First-principles data

We ran PBEsol+DMFT on BaNb3O8 [C2/m] and found that its largest lasting moment of a d shell in the paramagnet is 0.599 μB, its largest instantaneous moment of a d shell is 1.448 μB and its mass enhancement of the quasiparticles is 1.746.